{"formula": "Ru₅Al₃", "sg": "Cmmm", "xc": "GGA-PBEsol", "remark": "not the ground state", "magnetic moment [μ_B/atom]": 0.22}
{"formula": "Sr₂PtZn", "sg": "Amm2", "xc": "GGA-PBEsol", "minimum optical phonon frequency ω_min at the Γ point (imaginary modes negative) [cm-1]": 76.32, "e-ph coupling constant": 0.237, "electronic mean free path at room temperature [nm]": 10.29}